Calculated properties

H(i)-N(O) in hexagonal La2O3 was studied in HSE06 hybrid DFT (remark: the host may rearrange around N_O–H_i(+2)), where its metastable (2+/3+) charge transition level above the VBM equals 1.42 eV, its metastable (2+/3+) charge transition level below the CBM equals 3.89 eV, its metastable (1+/2+) charge transition level above the VBM equals 2.04 eV and its metastable (1+/2+) charge transition level below the CBM equals 3.27 eV.
Within r2SCAN meta-GGA, Te on P's site next to interstitial H in zinc-blende GaP (F-43m) is found to have a metastable (0/1+) charge transition level above the VBM of -0.12 eV.
A P(Si) center in β-Si3N4 was studied in r2SCAN meta-GGA (remark: some electrons of P_Si(-3) may be the host's own), where its metastable (3-/2-) charge transition level above the VBM equals 4.10 eV.
Si(Hf)-F(O) in ordered Hf0.5Zr0.5O2 (Pc, #7) (ordered alloy structure) was studied in HSE06 hybrid DFT, where its metastable (0/1+) charge transition level above the VBM equals 5.28 eV, its metastable (0/1+) charge transition level below the CBM equals 0.30 eV, its metastable (1-/0) charge transition level above the VBM equals 4.77 eV and its metastable (1-/0) charge transition level below the CBM equals 0.82 eV.